{"compound": "MoAuN", "space_group": "C2/m", "method": "r²SCAN", "volume of the conventional unit cell (72 atoms) [Å³]": 941.8}
{"compound": "SnHfC₂", "space_group": "Cm", "method": "PBE", "volume of the conventional unit cell [Å³]": 389.5, "number of formula units Z": 6}
{"compound": "CuInSn2SiN4", "space_group": "P21/c", "method": "r2SCAN+rVV10", "volume of the conventional unit cell (Z = 4) [Å³]": 542.9, "volume per atom [Å³]": 15.08}
{"compound": "CoTi₂Si₂", "space_group": "P4/mbm", "method": "HSE12+SOC", "volume of the conventional unit cell (10 atoms) [Å³]": 133.2}
{"compound": "Bi2Sb6Te9S3", "space_group": "Pm", "method": "MACE-MPA-0 (machine-learned potential)", "volume of the conventional unit cell (20 atoms) [Å³]": 718.2}
{"compound": "MgPbSeTe", "space_group": "P6₃mc", "method": "SG4", "volume of the conventional unit cell [Å³]": 248.0, "number of formula units Z": 2}
{"compound": "Cr₂BiLiO₈", "space_group": "C2", "method": "r2SCAN+rVV10", "volume of the conventional unit cell (24 atoms) [Å³]": 318.0}
{"compound": "ZnHo₆S₄", "space_group": "Cmcm", "method": "r2SCAN+rVV10", "volume of the conventional unit cell (44 atoms) [Å³]": 972.8, "volume per atom [Å³]": 22.11}
{"compound": "1T-titanium diselenide", "method": "rev-vdW-DF2", "volume of the conventional unit cell [Å³]": 64.22, "number of formula units Z": 1}
{"compound": "CaSr₅SeTe₅", "space_group": "Cm", "method": "HSE06", "volume of the conventional unit cell [Å³]": 854.4, "number of formula units Z": 2, "volume per atom [Å³]": 35.60}
{"compound": "AgBr₃", "space_group": "R3̄m", "method": "HSE06", "volume of the conventional unit cell (hexagonal axes, Z = 3) [Å³]": 392.3}
{"compound": "Fe2PtNi", "space_group": "P4/mmm", "method": "RPBE", "volume of the conventional unit cell [Å³]": 52.46, "number of atoms in the cell": 4}
{"compound": "Hf3N", "space_group": "R-3c", "method": "r²SCAN", "volume of the conventional unit cell (hexagonal axes, Z = 6) [Å³]": 416.1}
{"compound": "Mn₂Zn₁₃Hg₁₆Li₄Se₃₂", "space_group": "Cmm2", "method": "r2SCAN+rVV10", "volume of the conventional unit cell (134 atoms) [Å³]": 3361}
{"compound": "Ir₃FeZr₂Si₄", "space_group": "P4̄m2", "method": "r²SCAN", "volume of the conventional unit cell (10 atoms) [Å³]": 154.2}
{"compound": "AgLiI₂", "space_group": "P4̄m2", "method": "r2SCAN+rVV10", "volume of the conventional unit cell [Å³]": 132.9, "number of formula units Z": 1, "volume per atom [Å³]": 33.22}
{"compound": "FeRhZr₄", "space_group": "I422", "method": "N12", "volume of the conventional unit cell [Å³]": 226.0, "number of formula units Z": 2}
{"compound": "SnTi₄Sb", "space_group": "P6̄m2", "method": "r²SCAN", "volume of the conventional unit cell (6 atoms) [Å³]": 109.2}
{"compound": "Y₅Na₂Rb₃O₁₀", "space_group": "P1̄", "method": "r²SCAN", "volume of the conventional unit cell [Å³]": 323.4, "number of formula units Z": 1, "volume per atom [Å³]": 16.17}
{"compound": "LiK₄IO₆", "space_group": "C2/m", "method": "PBE", "volume of the conventional unit cell [Å³]": 391.0, "number of atoms in the cell": 24}
{"compound": "SnHg₂SiP₄", "space_group": "I4̄", "method": "PET-OMAD-S+D3(BJ) (machine-learned potential)", "volume of the conventional unit cell (16 atoms) [Å³]": 354.9}
{"compound": "LaCoSn6", "space_group": "P4/mmm", "method": "HSE06", "volume of the conventional unit cell (8 atoms) [Å³]": 208.8, "volume per atom [Å³]": 26.10}
{"compound": "TeSeO₄", "space_group": "P2₁", "method": "HSE06+D3", "volume of the conventional unit cell (Z = 4) [Å³]": 337.0}
{"compound": "La2Mo3O12", "space_group": "C222", "method": "PBE", "volume of the conventional unit cell (34 atoms) [Å³]": 720.5}
{"compound": "Mn₃MgTe₄", "space_group": "P4̄m2", "method": "r2SCAN+rVV10", "volume of the conventional unit cell [Å³]": 251.9, "number of formula units Z": 1, "volume per atom [Å³]": 31.49}
{"compound": "Mn3SO8", "space_group": "P2", "method": "SevenNet-l3i5 (machine-learned potential)", "remark": "not the ground state", "volume of the conventional unit cell (12 atoms) [Å³]": 119.4}
{"compound": "SiGe", "space_group": "Cm", "method": "GFN1-xTB (tight binding)", "volume of the conventional unit cell [Å³]": 461.3, "number of formula units Z": 10}
{"compound": "ScPdGa4", "space_group": "Cmcm", "method": "r²SCAN", "volume of the conventional unit cell (Z = 4) [Å³]": 409.2, "volume per atom [Å³]": 17.05}
{"compound": "ZrTiGe2Si2", "space_group": "F222", "method": "PBE", "volume of the conventional unit cell [Å³]": 393.6, "number of formula units Z": 4}
{"compound": "Ni5SiAs", "space_group": "P4/mmm", "method": "HSE06", "volume of the conventional unit cell (7 atoms) [Å³]": 80.36, "volume per atom [Å³]": 11.48}
{"compound": "chalcopyrite ZnSiSb₂", "method": "HSEsol", "volume of the conventional unit cell [Å³]": 428.8, "number of formula units Z": 4}
{"compound": "Al₂In₃Sb₅", "space_group": "Imm2", "method": "r²SCAN", "volume of the conventional unit cell [Å³]": 654.6, "number of formula units Z": 2, "volume per atom [Å³]": 32.73}